Simulation summary

Q: What does r²SCAN give for orthorhombic Al<sub>2</sub>Sr<sub>3</sub> (Cmmm)?
A: The crystal density is 2.74 g/cm^3.

Task: estimate the r2SCAN+U+rVV10 result for Na2LiMnBr6 (P1).
Answer: calculated direct band gap 0.42 eV